DFT results

HISS run on orthorhombic SiSe2 (Ibam) finished: unit cell volume (36 atoms) = 1053 Å³